* Cs₂Mg(TeO₃)₂ [R3̄m]: r2SCAN+rVV10 magnetic moment 0.00 μB/formula unit
* AgCuF4 [P21/c]: r2SCAN+U magnetic moment per formula unit 0.00 μB
* AgSbO3 [Pmma]: SCAN net magnetic moment 0.00 μB per formula unit
* ScSnSe₂Br [Pnma]: GGA-PBE magnetic moment 0.00 μB/formula unit
* MnNi₃Zn₂ [P3̄m1]: GGA-PBEsol (remark: another spin order may be lower) total magnetic moment 4.40 μB/formula unit
* LiWF₄ [P2/c]: r2SCAN+U magnetic moment 0.00 μB/formula unit
* KBaPtAs [Pnma]: r²SCAN total spin moment 0.00 μB per formula unit
* YV₂Fe₁₀ [Immm]: GGA-PBE magnetic moment 16.6 μB per formula unit
* Sb2TeSe2 [Pnma]: r2SCAN+D4 total magnetic moment per formula unit 0.00 μB
* RhSi [P-62m]: r²SCAN magnetic moment per formula unit 0.00 μB
* alpha-lanthanum sulfide: r²SCAN total spin moment per formula unit 0.00 μB
* WCoIr [Imma]: vdW-DF-cx (remark: another spin order may be lower) net magnetic moment 0.91 μB per formula unit
* Hf2MnIr [Fm-3m]: r²SCAN net moment 0.00 μB/formula unit
* TaOs [Pmma]: r²SCAN magnetic moment 0.00 μB per formula unit
* KVO₃ (potassium metavanadate) [Pbcm]: r²SCAN magnetic moment 0.00 μB/formula unit
* Hf₂Pt₅Au [P6̄2m]: r²SCAN total magnetic moment 0.00 μB per formula unit
* Mn5Co3Pt2 [P4/mmm]: rev-vdW-DF2 (remark: another spin order may be lower) net moment 20.29 μB/formula unit
* Ba₂UMnS₆ [Fm3̄m]: r2SCAN+SOC (remark: another spin order may be lower) net magnetic moment 4.91 μB per formula unit
* Cu₂Au₄O₃ [Pm]: r²SCAN (remark: the magnetic order is undecided) net magnetic moment per f.u. 1.76 Bohr magnetons
* NaTlPdF₆ [R3]: r²SCAN magnetic moment 0.00 μB/formula unit
* CaHBr (calcium hydride bromide) [P4/nmm]: r2SCAN+rVV10 total magnetic moment per formula unit 0.00 μB
* BaLuAgSe₃ [Cmcm]: r²SCAN total magnetic moment 0.00 μB per formula unit
* NaNbBr₂Cl₆ [P1̄]: r2SCAN+rVV10 net moment per formula unit 0.00 μB
* Ce4N2Te3 [Pnma]: r2SCAN+rVV10 magnetic moment per formula unit 4.00 μB